First-principles data

r2SCAN with HSE06 band edges run on cubic Zn₄P₆ON₁₂ (I4̄3m, cubic), nitrogen interstitial finished: 0–0 transition energy for hole capture starting from charge state -1 = 3.18 eV, lattice relaxation energy for hole capture by the -1 charge state = 1.21 eV, avg. phonon energy (h⁺ capture at q = -1) = 56 meV, classical NMP hole-capture barrier (initial charge state -1) = 0.80 eV, free-to-bound emission peak (radiative hole capture, initial q = -1) = 1.97 eV, PL FWHM (300 K, hole capture, initial charge -1) = 0.69 eV
r2SCAN with HSE06 band edges run on monoclinic LaCuS₂ (P2₁/c, monoclinic), lanthanum interstitial finished: 0–0 transition energy for hole capture starting from charge state +2 = 1.42 eV, lattice relaxation energy for hole capture by the +2 charge state = 0.11 eV, free-to-bound emission peak (radiative hole capture, initial q = +2) = 1.31 eV, PL FWHM (300 K, hole capture, initial charge +2) = 0.18 eV
r2SCAN+rVV10 with HSE06 band edges run on GeAs2Te4 (R-3m), Te vacancy, site 6c at 0 0 0.13 (remark: further charges may be stable) finished: zero-phonon line for electron capture in charge state +1 = 0.24 eV, relaxation energy for electron capture in charge state +1 = 0.14 eV, mean energy of the phonons coupled to electron capture by a center of charge +1 = 15 meV, classical activation energy for non-radiative electron capture by a centre of charge +1 = 0.02 eV
r2SCAN with HSE06 band edges run on T2-MgAl₂C₂, carbon vacancy defect finished: 0–0 transition energy for hole capture starting from charge state +1 = 1.70 eV, lattice relaxation energy for hole capture by the +1 charge state = 0.48 eV, avg. phonon energy (h⁺ capture at q = +1) = 55 meV, HR factor S, lower limit (h⁺ capture, charge state +1) = 8.8, classical NMP hole-capture barrier (initial charge state +1) = 0.76 eV, free-to-bound emission peak (radiative hole capture, initial q = +1) = 1.21 eV
r2SCAN with HSE06 band edges run on tetragonal SrLa₂S₂F₄ (I4/mmm, tetragonal), sulfur vacancy defect (remark: further charges may be stable) finished: 0–0 transition energy for hole capture starting from charge state +1 = 2.11 eV, lattice relaxation energy for hole capture by the +1 charge state = 0.66 eV, avg. phonon energy (h⁺ capture at q = +1) = 28 meV, HR factor S, lower limit (h⁺ capture, charge state +1) = 23.7, classical NMP hole-capture barrier (initial charge state +1) = 0.80 eV, free-to-bound emission peak (radiative hole capture, initial q = +1) = 1.45 eV
r2SCAN+rVV10 with HSE06 band edges run on cinnabar (HgS), nitrogen substitutional on sulfur finished: zero-phonon line for electron capture in charge state 0 = 1.23 eV, relaxation energy for electron capture in charge state 0 = 0.61 eV, mean energy of the phonons coupled to electron capture by a center of charge 0 = 15 meV, lower limit of the Huang-Rhys parameter for electron capture at q = 0 = 41.7, classical activation energy for non-radiative electron capture by a centre of charge 0 = 0.15 eV, peak photon energy emitted if electron capture by the 0 charge state is radiative = 0.61 eV
r2SCAN with HSE06 band edges run on orthorhombic ZnInGaO₄ (Cmcm, orthorhombic), lithium substitutional on zinc (remark: further charges may be stable) finished: zero-phonon line for electron capture in charge state 0 = 1.55 eV, relaxation energy for electron capture in charge state 0 = 1.01 eV, mean energy of the phonons coupled to electron capture by a center of charge 0 = 49 meV, lower limit of the Huang-Rhys parameter for electron capture at q = 0 = 20.5, classical activation energy for non-radiative electron capture by a centre of charge 0 = 0.07 eV
r2SCAN with HSE06 band edges run on orthorhombic perovskite SrZrO₃ (Pnma, orthorhombic), zirconium vacancy defect finished: zero-phonon line for electron capture in charge state 0 = 3.41 eV, relaxation energy for electron capture in charge state 0 = 3.20 eV
r2SCAN with HSE06 band edges run on tetragonal Li₈N₂Se (I4₁md, tetragonal), carbon substitutional on nitrogen finished: 0–0 transition energy for hole capture starting from charge state -1 = 2.13 eV, lattice relaxation energy for hole capture by the -1 charge state = 0.62 eV, avg. phonon energy (h⁺ capture at q = -1) = 66 meV, HR factor S, lower limit (h⁺ capture, charge state -1) = 9.3, classical NMP hole-capture barrier (initial charge state -1) = 0.93 eV, free-to-bound emission peak (radiative hole capture, initial q = -1) = 1.52 eV
r2SCAN with HSE06 band edges run on β-Ba₂TiO₄, aluminum substitutional on titanium (remark: further charges may be stable) finished: zero-phonon line for electron capture in charge state 0 = 4.44 eV, relaxation energy for electron capture in charge state 0 = 1.17 eV, mean energy of the phonons coupled to electron capture by a center of charge 0 = 46 meV, lower limit of the Huang-Rhys parameter for electron capture at q = 0 = 25.3, peak photon energy emitted if electron capture by the 0 charge state is radiative = 3.27 eV
r2SCAN with HSE06 band edges run on Ca3SbBO3 (P63/mmc), O vacancy finished: zero-phonon line for electron capture in charge state +1 = 2.13 eV, relaxation energy for electron capture in charge state +1 = 0.95 eV, mean energy of the phonons coupled to electron capture by a center of charge +1 = 76 meV, lower limit of the Huang-Rhys parameter for electron capture at q = +1 = 12.5, classical activation energy for non-radiative electron capture by a centre of charge +1 = 0.36 eV, peak photon energy emitted if electron capture by the +1 charge state is radiative = 1.18 eV
r2SCAN with HSE06 band edges run on tetragonal scheelite BiVO₄ (I4₁/a, tetragonal), oxygen vacancy defect (remark: further charges may be stable) finished: 0–0 transition energy for hole capture starting from charge state +1 = 2.50 eV, lattice relaxation energy for hole capture by the +1 charge state = 0.89 eV, avg. phonon energy (h⁺ capture at q = +1) = 75 meV, HR factor S, lower limit (h⁺ capture, charge state +1) = 12.0, classical NMP hole-capture barrier (initial charge state +1) = 0.72 eV, free-to-bound emission peak (radiative hole capture, initial q = +1) = 1.60 eV
r2SCAN with HSE06 band edges run on La3MgAlS7 (P63), Zr on La's site finished: 0–0 transition energy for hole capture starting from charge state 0 = 2.26 eV, lattice relaxation energy for hole capture by the 0 charge state = 0.44 eV, avg. phonon energy (h⁺ capture at q = 0) = 33 meV, HR factor S, lower limit (h⁺ capture, charge state 0) = 13.2, classical NMP hole-capture barrier (initial charge state 0) = 1.90 eV, free-to-bound emission peak (radiative hole capture, initial q = 0) = 1.82 eV
r2SCAN with HSE06 band edges run on double perovskite Sr₂YSbO₆, antimony vacancy defect (remark: further charges may be stable) finished: zero-phonon line for electron capture in charge state -1 = 2.99 eV, relaxation energy for electron capture in charge state -1 = 3.11 eV, mean energy of the phonons coupled to electron capture by a center of charge -1 = 37 meV, lower limit of the Huang-Rhys parameter for electron capture at q = -1 = 84.8, classical activation energy for non-radiative electron capture by a centre of charge -1 = 0.00 eV
r2SCAN with HSE06 band edges run on monoclinic TmMoO₄F (C2/m, monoclinic), interstitial hydrogen finished: 0–0 transition energy for hole capture starting from charge state 0 = 3.91 eV, lattice relaxation energy for hole capture by the 0 charge state = 1.43 eV, avg. phonon energy (h⁺ capture at q = 0) = 71 meV, HR factor S, lower limit (h⁺ capture, charge state 0) = 20.2, classical NMP hole-capture barrier (initial charge state 0) = 1.07 eV, free-to-bound emission peak (radiative hole capture, initial q = 0) = 2.48 eV
HSE06 run on triclinic ordered Ga₀.₅Al₁.₅O₃ (P1̄, triclinic), magnesium substitutional on aluminum, site 2i at 0.32 0.08 0.68 (remark: further charges may be stable) finished: zero-phonon line for electron capture in charge state 0 = 5.11 eV, relaxation energy for electron capture in charge state 0 = 1.33 eV, mean energy of the phonons coupled to electron capture by a center of charge 0 = 68 meV, lower limit of the Huang-Rhys parameter for electron capture at q = 0 = 19.7, classical activation energy for non-radiative electron capture by a centre of charge 0 = 2.68 eV, peak photon energy emitted if electron capture by the 0 charge state is radiative = 3.78 eV
r2SCAN with HSE06 band edges run on monoclinic ordered Sc₀.₂₅Al₀.₇₅N (Cm, monoclinic), oxygen substitutional on nitrogen, site 2a at 0.56 0 0.25 (remark: further charges may be stable) finished: 0–0 transition energy for hole capture starting from charge state 0 = 3.91 eV, lattice relaxation energy for hole capture by the 0 charge state = 0.78 eV, avg. phonon energy (h⁺ capture at q = 0) = 73 meV, HR factor S, lower limit (h⁺ capture, charge state 0) = 10.7, classical NMP hole-capture barrier (initial charge state 0) = 3.15 eV, free-to-bound emission peak (radiative hole capture, initial q = 0) = 3.13 eV
r2SCAN with HSE06 band edges run on rhombohedral Na₂Ta₄O₁₁ (R3̄c, rhombohedral), fluorine substitutional on oxygen, site 36f at 0.03 0.28 0.53 (remark: further charges may be stable) finished: 0–0 transition energy for hole capture starting from charge state 0 = 4.62 eV, lattice relaxation energy for hole capture by the 0 charge state = 0.66 eV, avg. phonon energy (h⁺ capture at q = 0) = 84 meV, HR factor S, lower limit (h⁺ capture, charge state 0) = 7.9, classical NMP hole-capture barrier (initial charge state 0) = 5.94 eV, free-to-bound emission peak (radiative hole capture, initial q = 0) = 3.96 eV
r2SCAN with HSE06 band edges run on monoclinic SnTa₂O₆ (C2/c, monoclinic), fluorine substitutional on oxygen, site 8f at 0.07 0.08 0.59 (remark: further charges may be stable) finished: 0–0 transition energy for hole capture starting from charge state 0 = 2.60 eV, lattice relaxation energy for hole capture by the 0 charge state = 0.67 eV, avg. phonon energy (h⁺ capture at q = 0) = 83 meV, HR factor S, lower limit (h⁺ capture, charge state 0) = 8.0, classical NMP hole-capture barrier (initial charge state 0) = 1.40 eV, free-to-bound emission peak (radiative hole capture, initial q = 0) = 1.93 eV
r2SCAN with HSE06 band edges run on BaSnF6 (R-3), O on F's site finished: 0–0 transition energy for hole capture starting from charge state -1 = 4.56 eV, lattice relaxation energy for hole capture by the -1 charge state = 1.61 eV, avg. phonon energy (h⁺ capture at q = -1) = 42 meV, HR factor S, lower limit (h⁺ capture, charge state -1) = 38.4, classical NMP hole-capture barrier (initial charge state -1) = 1.35 eV, free-to-bound emission peak (radiative hole capture, initial q = -1) = 2.95 eV
HSE06 run on sphalerite ZnTe, nickel substitutional on zinc finished: zero-phonon line for electron capture in charge state 0 = 1.29 eV, relaxation energy for electron capture in charge state 0 = 0.16 eV, mean energy of the phonons coupled to electron capture by a center of charge 0 = 19 meV, lower limit of the Huang-Rhys parameter for electron capture at q = 0 = 8.5, classical activation energy for non-radiative electron capture by a centre of charge 0 = 1.96 eV, peak photon energy emitted if electron capture by the 0 charge state is radiative = 1.13 eV
r2SCAN with HSE06 band edges run on K-phase YSiO2N (C2/c), Zr on Y's site, site 4e at 0 0.01 0.25 (remark: By its imaginary polar vibration the perfect crystal would distort at 0 K, and these numbers are for the undistorted form) finished: 0–0 transition energy for hole capture starting from charge state 0 = 4.73 eV, lattice relaxation energy for hole capture by the 0 charge state = 1.27 eV, avg. phonon energy (h⁺ capture at q = 0) = 69 meV, classical NMP hole-capture barrier (initial charge state 0) = 2.35 eV, free-to-bound emission peak (radiative hole capture, initial q = 0) = 3.46 eV, PL FWHM (300 K, hole capture, initial charge 0) = 0.75 eV
r2SCAN with HSE06 band edges run on ternary skutterudite Rh2Ge3Se3 (R-3), Rh vacancy, site 18f at 0.0 0.5 0.25 finished: zero-phonon line for electron capture in charge state -1 = 0.50 eV, relaxation energy for electron capture in charge state -1 = 0.12 eV, mean energy of the phonons coupled to electron capture by a center of charge -1 = 18 meV, lower limit of the Huang-Rhys parameter for electron capture at q = -1 = 6.8, classical activation energy for non-radiative electron capture by a centre of charge -1 = 0.30 eV, peak photon energy emitted if electron capture by the -1 charge state is radiative = 0.38 eV
r2SCAN with HSE06 band edges run on triclinic RuMo₂Se₄ (P1̄, triclinic), fluorine substitutional on selenium, site 2i at 0.28 0.79 0.78 (remark: further charges may be stable) finished: 0–0 transition energy for hole capture starting from charge state 0 = 0.65 eV, lattice relaxation energy for hole capture by the 0 charge state = 0.27 eV, avg. phonon energy (h⁺ capture at q = 0) = 17 meV, HR factor S, lower limit (h⁺ capture, charge state 0) = 16.1, classical NMP hole-capture barrier (initial charge state 0) = 0.13 eV, free-to-bound emission peak (radiative hole capture, initial q = 0) = 0.38 eV